Simulation summary

a-Ta0.88Sc0.12O2.38 / r²SCAN+rVV10 (remark: a learned potential made the glass; this method failed its lab check; its conductivities tend to be low) / Allen-Feldman thermal conductivity (600 K) 0.826 W/(m K)
Ir2Al3 in I4/mmm / PET-MAD-S 1.6 (machine-learned potential) / lowest optical phonon at the zone centre (negative if imaginary) 103.5 cm⁻¹
Ba8Ni2Ag in C2/m / r²SCAN / mean Bader charge (Ba) 0.62 e / mean Bader charge (Ni) -1.62 e / mean Bader charge (Ag) -1.68 e
Ti4FeRh3 in P4/mmm / r²SCAN / net magnetic moment 0.01 μB per atom
film of Cu3Sn (021) [Pmmn] on Sb (0001) [R-3m] / r²SCAN+rVV10 / work of separation 0.761 J/m² / shortest distance across 2.58 Å / contact potential 0.299 eV
Rh8Zn5B4 in Cmmm, neutral Rh vacancy, site 8p at 0.17 0.41 0, Rh-rich / r²SCAN / unrelaxed formation energy 2.21 eV / change of net moment 0.0 μB
Tl2O in R-3m / PBE0 / calculated least direct gap 1.87 eV
GaAmTeO6 in P-31c / r²SCAN / formation energy -2.05 eV per atom
FeMo2O8(O2) in P-1 / r²SCAN+rVV10 / shear modulus 19.0 GPa / Young's modulus 47.3 GPa / Poisson ratio 0.24 / density 3.90 g/cm³ / hydrostatic bulk modulus 20.9 GPa / universal anisotropy index 3.6
CaNb2O4 in Pbcm, H interstitial defect, at the allowed chemical potentials that minimize its formation energy / r²SCAN with HSE06 band edges / formation energy with Fermi level in mid gap 2.01 eV
CsCa2Cl5 in Immm / r²SCAN+rVV10 / energy above hull 23 meV/atom / cohesive energy 4.18 eV/atom / density 2.96 g/cm³
LaPdAsO in P4/nmm / r²SCAN / absorption of a small sphere in water (400 to 700 nm) 9.4 μm²/μm³ / absorption of a small sphere in water (700 to 1350 nm) 17 μm²/μm³
SbGaAlAs3 in C2221 / r²SCAN / formation energy -0.13 eV per atom
RbPO3 in P21/c, mobile electrons / r²SCAN + SOC / Seebeck coefficient at 900 K (doping 1e+18 per cm³) -544 μV/K / Seebeck coefficient at 900 K (doping 1e+19 per cm³) -347 μV/K / Seebeck coefficient at 900 K (doping 1e+20 per cm³) -163 μV/K
Cu2Au5Ga in I4/mmm / r²SCAN / permittivity at 633 nm (ε1) -12 / permittivity at 633 nm (ε2) 11
Pt2S5 in Pmmm / r²SCAN+rVV10 / least plasma energy over polarisations 2.04 eV / ratio of the second-greatest to the greatest of the three principal plasma energies 0.54 / share of sunlight that a flat surface absorbs 55 % / transmittance of daylight through a film 10 nm thick 41 % / plasmonic quality −ε1/ε2 at 633 nm 0.00 / reflectance at 633 nm 33 %